First-principles data

Sc$_6$MoO$_{12}$ [R$\bar{3}$] / DFT-r2SCAN / scandium 3d occupation number per atom: 1.2 / DOS-weighted average of E − E$_{VBM}$ over occupied Sc 3d states: -2.38 eV / molybdenum 4d occupation number per atom: 3.3 / DOS-weighted average of E − E$_{VBM}$ over occupied Mo 4d states: -4.34 eV / oxygen 2p occupation number per atom: 4.9 / DOS-weighted average of E − E$_{VBM}$ over occupied O 2p states: -1.96 eV